SevenNet-l3i5 (machine-learned potential) run on Al8N4AsP3 (Cm) finished: volume = 14.8 Å³ per atom